Calculated properties

Formula & Space group & Theory & net moment of the non-4f electrons [μB per formula unit] \\
\hline
HoCo4B4 & P42/nmc & r2SCAN & 0.00 \\